Computed values

Li2In2GeSe6 (Cc, #9) | vdW-DF-cx | formation energy from the elements: -0.7 eV atom⁻¹
Hf2Ti2In2AlGa (Pmm2, #25), superlattice with 1/1 periodicity | DFT (r2SCAN) | formation energy from the elements: -0.4 eV atom⁻¹
CaY5Zn6 (Cmmm, #65) | DFT (r2SCAN) | R at λ = 450 nm: 48 % | R at λ = 550 nm: 49 % | R at λ = 633 nm: 49 % | R at λ = 650 nm: 49 %
Mg2NiIrAs2 (Ibam) | DFT (r2SCAN) | mean atomic volume: 16 A^3/atom
Na2PdO3 (C2/m, #12), temperature: 300 K | DFT (r2SCAN) | median free path ℓ of the phonons that carry heat: 34 nm | median group speed of heat-conducting phonon modes: 3.4 km s⁻¹ | median τ of heat-carrying phonons: 9.4 ps
Hf3Co2Si3 (Cmcm, #63) | DFT (r2SCAN) | computed band-gap energy (incl. SOC): 0.00 eV
cubic BaSe(100) on top of hexagonal WSe2(0001) | r2SCAN+rVV10 with HSE06 band edges | valence band offset of BaSe with respect to WSe2: -0.00895 eV | conduction band offset of BaSe with respect to WSe2: 1.24 eV
CaPdCuGe2 (I-4m2, #119) | DFT (r2SCAN) | bulk modulus: 92 GPa
hafnium triselenide (P21/m, #11), temperature: 300 | Boltzmann equation in r2SCAN+rVV10 | mean κ_lat at T = 300 K obtained by solving the phonon Boltzmann equation with r2SCAN force constants: 4.61 W m-1 K-1 | smallest principal value of the lattice thermal conductivity tensor at 300 K from r²SCAN with van der Waals interactions: 0.88 W m-1 K-1 | κL,max/κL,min at 300 K (r2SCAN, BTE): 9.63 | mean fractional phonon linewidth ⟨Γ/ω⟩ at T = 300 K from vdW-corrected r²SCAN: 2.1 % | r2SCAN BTE coherent share of κ_lat at 300 K: 2.00 %
Cs2InBiI6 (R-3, #148) | TASK | computed bandgap: 1.6 eV
RhPt2Si (C2/m) | DFT (PBEsol) | min. optical phonon freq. at Γ (imag. as negative): 61.50 cm⁻¹ | λ: 0.363 | electron mean free path λ (300 K): 3.872 nm
Sr3BiS4 (I4/mmm, #139) | r2SCAN+rVV10 | Bi 6s orbital occupancy per atom: 2.0 | band center ε_6s − EF of occupied Bi states: -11.60 eV | Bi 6p orbital occupancy per atom: 2.6 | S 3p orbital occupancy per atom: 5.2 | band center ε_3p − EF of occupied S states: -4.05 eV
Rb2PbO3 (Cmc21, #36), temperature: 300 K | DFT (r2SCAN) | frequency at which the normalised accumulated lattice thermal conductivity reaches 50%: 39 cm⁻¹ | frequency at which the normalised accumulated lattice thermal conductivity reaches 90%: 379 cm⁻¹
Hf2TiN2 (C2/m) | DFT (r2SCAN) | interband ε2 at 0.5 eV: 45 | interband ε2 at 0.75 eV: 39 | interband ε2 at 1 eV: 30 | interband ε2 at 1.25 eV: 25 | interband ε2 at 1.5 eV: 23 | interband ε2 at 2 eV: 17
K6OSe2 (P-3m1) | r2SCAN+rVV10 | mean atomic volume: 28 A^3/atom
Na6Sr3P4S16 (R3m) | r2SCAN with spin–orbit coupling | valence-band spin splitting: 0.00 meV | conduction band spin-splitting energy: 0.00 meV
MgCrN2 (R-3m, #166) | hybrid DFT (HSE06) | computed bandgap: 0.2 eV
Co impurity at the Ti site of the Ti5Si3(0001)/Si(111) heterointerface, 1.95×10¹⁴ cm⁻² | DFT (r2SCAN) (remark: another sort of site lies lower; a nearly equal site gives another shift; an idealized interface; this method failed its lab check) | electron injection barrier at the contact: 0.41 eV | hole barrier height: 0.37 eV
AgZn2GaS4 (I-42m, #121) | DFT (PBEsol) | mean atomic volume: 20 A^3/atom
Fe3Ni3P2 (C2, #5) | DFT (r2SCAN) | nearest-neighbour Ni–P distance: 2.19 Å | nearest-neighbour Fe–P distance: 2.27 Å
STGS (P321, #150) | r2SCANh | formation energy from the elements: -2.9 eV atom⁻¹
CoV3W2Te12 (P3m1), double counting: fixed, bands: r2scan, kelvin: 600 | r2SCAN+DMFT at 600 K with a fixed double counting | magnetic-ion contribution to the states at the poorer edge of the DMFT gap (0 if there is no gap or a wide band sets it): 0.00 %
Na4HgP2 (R-3m, #166), uniaxially strained by -1.5% along [0001] | DFT (PBEsol) (remark: doubtful) | effective mass of electrons: 0.23 m0
Ti2CBi (P63/mmc, #194) | DFT (r2SCAN) | CIE 1976 lightness: 76 | CIELAB red-green coordinate a*: 3 | b* (CIELAB color): 7 | chroma (C*ab): 8